According to DFT (r2SCAN), CoPt5 in Cmmm has a cell volume of 177.2 Å³, a number of formula units Z of 2 and a volume per atom of 14.77 Å³.
According to DFT (r2SCAN), CdPt2Sr2 in Immm has a cell volume of 249.0 Å³, a number of atoms in the cell of 10 and a volume per atom of 24.90 Å³.
At the MACE-MPA-0 (machine-learned potential) level, Hg4Pd3Zr in I4/mmm shows a cell volume of 306.9 Å³, a number of formula units Z of 2 and a volume per atom of 19.18 Å³.
At the r2SCAN+rVV10 level, NbNi8 in I4/mmm shows a cell volume (18 atoms) of 199.1 Å³.
According to DFT (PBE), CdPbPt in P-43m has a cell volume (Z = 4) of 292.3 Å³.
At the r2SCAN+rVV10 level, Cl2I4In2U in C2/m shows a cell volume (Z = 2) of 676.8 Å³ and a volume per atom of 37.60 Å³.
At the DFT (LDA) level, beta-calcium orthosilicate shows a cell volume of 326.8 Å³ and a number of formula units Z of 4.
At the DFT (PBEsol) level, B2LiRu2 in P4/mbm shows a cell volume (Z = 2) of 94.60 Å³ and a volume per atom of 9.460 Å³.
At the r2SCAN+rVV10 level, BaBr6MgRb2 in Fm-3m shows a cell volume (Z = 4) of 1496 Å³.
At the HSEsol level, MgPt2Zn3 in Cmmm shows a cell volume of 191.2 Å³ and a number of atoms in the cell of 12.
At the rev-vdW-DF2 level, Mo2S6Ti in Cm shows a cell volume of 322.0 Å³, a number of atoms in the cell of 18 and a volume per atom of 17.89 Å³.
According to DFT (r2SCAN), Ag2Na in Fd-3m has a cell volume of 496.3 Å³, a number of atoms in the cell of 24 and a volume per atom of 20.68 Å³.
At the DFT (r2SCAN) level, CuGa2InLa in Imm2 shows a cell volume of 206.4 Å³ and a number of formula units Z of 2.
According to PET-MAD-S 1.6 (machine-learned potential), GaAlN2 in R3m has a cell volume (hexagonal axes, 12 atoms) of 130.9 Å³ and a volume per atom of 10.91 Å³.
At the SevenNet-0 (machine-learned potential) level, NaCaInF6 in P3 shows a cell volume (Z = 1) of 109.5 Å³ and a volume per atom of 12.17 Å³.
According to DFT (LDA), Bi2GeSb2Te7 in P-3m1 has a cell volume (Z = 1) of 363.1 Å³.